DFT results

rhombohedral KNa2PrCl6 (R3, No. 146) | r2SCAN+rVV10 | electron density-of-states effective mass: 21 mₑ | effective density of states in the conduction band at room temperature: 2.4e+21 per cm³ | energy separation to the next conduction band: 0.01 eV | hole effective mass mp*: 18 mₑ | density of states effective mass of holes: 22 mₑ | VB effective density of states at room temperature: 2.5e+21 per cm³
tetragonal YCuMnGe2 (I-4m2, No. 119), neutral vacant copper site, 25-atom cell, from the pure elements | r2SCAN meta-GGA | formation energy: 0.96 eV
tetragonal nickel metavanadate (NiV2O6) (P4_2/mnm, No. 136) | r2SCAN+U | magnetic moment per atom: 0.00 μB per atom
rhombohedral thallium antimony telluride (TlSbTe2) (R-3m, No. 166), at 300 K | r2SCAN+rVV10 | median phonon mean free path for heat conduction: 8.4 nm | median speed of heat-carrying phonons: 1.6 km s⁻¹ | median lifetime of heat-carrying phonons: 5.4 ps
monoclinic lithium hexatitanate (Li2Ti6O13) (C2/m, No. 12), n-type conduction | r2SCAN + SOC (remark: The electrons are so heavy that they may hop rather than move in bands, which the calculation assumes) | thermopower at 600 K for a doping level of 1e+18 cm⁻³: -835 μV/K | thermopower at 600 K for a doping level of 1e+19 cm⁻³: -637 μV/K | thermopower at 600 K for a doping level of 1e+20 cm⁻³: -438 μV/K | thermopower at 600 K for a doping level of 1e+21 cm⁻³: -239 μV/K
rhombohedral barium hexafluoroiridate(IV) (BaIrF6) (R-3m, No. 166) | SevenNet-0 (machine-learned potential) (remark: without LO-TO splitting) | ω_max(Γ): 571 cm^-1
PtPd2 (P-3m1) | r2SCAN meta-GGA | min. optical phonon freq. at Γ (imag. as negative): 74.05 cm^-1
orthorhombic Y3Mg2Au4 (Amm2, No. 38) | r2SCAN meta-GGA | unscreened free-electron (Drude) plasma energy: 4.07 eV | minimum unscreened plasma energy over polarizations: 3.54 eV | lowest plasmon energy ħω_pl: 11.80 eV | −ε′/ε″ (633 nm): 0.26 | fraction of incident sunlight absorbed by an opaque specimen: 37 % | daylight transmission at 10 nm thickness: 29 %
orthorhombic Ni2Rh2O5 (Pba2, No. 32) | r2SCAN+U | largest atomic magnetic moment: 1.67 Bohr magnetons | saturation magnetization: 0.00 T | energy of the lowest non-ferromagnetic order relative to the ferromagnetic state: -23 meV per magnetic atom
Ag(001) on a LaAlO3(10−10) substrate | r2SCAN+rVV10 | interface spacing: 1.88 Å
P-4m2 Si3Ge(112) [diamond structure (110)]/F-43m ScNiBi(110) junction | r2SCAN+rVV10 | work of separation: 2.06 J/m2 | closest atomic contact across the interface: 2.26 Å | interfacial dipole: 1.13 eV
trigonal Zr3Co8Al (P3m1, No. 156) | r2SCAN meta-GGA | Zr 4d partial density of states at the Fermi level per eV per Zr atom: 0.44 | Co 3d partial density of states at the Fermi level per eV per Co atom: 0.87 | Al 3p partial density of states at the Fermi level per eV per Al atom: 0.32
tetragonal Zr4MnNi (I422, No. 97) | r2SCAN meta-GGA | average spin moment ms per Mn site including the moments it induces: 2.62 Bohr magnetons
Nb2SSeTe2 (P3m1) | rev-vdW-DF2 | formation energy from the elements: -0.71 eV atom⁻¹
tetragonal LiVCl2F4 (I4/mmm, No. 139) | r2SCAN+rVV10 | m* of holes parallel to the (001) plane: 1.9 mₑ | c-axis hole effective mass: 1.9 mₑ
orthorhombic La2Pd3Ga2 (Cmcm, No. 63) | r2SCAN meta-GGA | La 5d partial density of states at the Fermi level per eV per La atom: 0.84 | La 4f partial density of states at the Fermi level per eV per La atom: 0.082 | Pd 4d partial density of states at the Fermi level per eV per Pd atom: 0.16 | Ga 4s partial density of states at the Fermi level per eV per Ga atom: 0.034 | Ga 4p partial density of states at the Fermi level per eV per Ga atom: 0.48
P6_3/mmc Mg(0001)/Pm-3m SrHg(110) junction, lattice match 2 | r2SCAN+rVV10 | work of separation: 1.26 J/m2 | closest atomic contact across the interface: 2.94 Å | work function difference (film minus the substrate): 1.02 eV
cubic ScFe3C (Pm-3m, No. 221) | r2SCAN meta-GGA | electronic density of states at the Fermi level N(EF): 0.68 per eV per atom
amorphous SiB:H (62 at.% Si, 33 at.% B and 5 at.% H, mass density 2.071 g cm⁻³) | r2SCAN+rVV10 (remark: a learned potential made the glass) | E-modulus: 108.013 GPa | mean coordination number: 4.496 | average bond length: 2.138 Å | formation energy E_f: 0.307 eV atom⁻¹ | pressure (−Tr(σ)/3): -3.570 GPa
Na2ZrGeS5 (Cmc21) | r2SCAN meta-GGA | electronic band gap at the r2SCAN level without SOC: 1.33 eV
monoclinic La2CrNpS6 (P2_1/c, No. 14) | r2SCAN meta-GGA | Cr–S nearest-neighbor distance: 2.44 Å | Np–S nearest-neighbor distance: 2.73 Å | La–S nearest-neighbor distance: 2.88 Å
Ra2ScPaO6 (Fm-3m) | r2SCAN meta-GGA | Sc 3d orbital occupancy per atom: 1.2 | barycentre of the filled part of the Sc 3d band referenced to the valence band edge Ev: -2.16 eV | Pa 6d orbital occupancy per atom: 1.8 | barycentre of the filled part of the Pa 6d band referenced to the valence band edge Ev: -2.66 eV | Pa 5f orbital occupancy per atom: 1.6 | barycentre of the filled part of the Pa 5f band referenced to the valence band edge Ev: -1.48 eV
orthorhombic TaNb2Pt3 (Pmma, No. 51) | r2SCAN meta-GGA | elastic shear modulus: 125 GPa | E-modulus: 322 GPa | negative ratio of transverse to axial strain: 0.29 | ρ: 16.3 g/cm³ | bulk modulus: 253 GPa | universal anisotropy index A^U: 0.33
monoclinic CeTh5N6 (C2/m, No. 12) | r2SCAN meta-GGA | N(EF) including spin-orbit coupling: 0.49 per eV per atom